At the the study of adsorption in HSE06+D4 (starting from r2SCAN's structures) level, the (10-1) face of cesium indium oxide (Cs3InO3) (space group P-1) (remark: at this coverage) shows a H* adsorption energy ΔE_ads (hybrid DFT, HSE06+D4) of -0.09 eV.